{"compound": "C15 PuNi2", "method": "WC", "spin polarization near the Fermi level [%]": 83.70, "maximum site-projected spin moment [μ_B]": 4.674}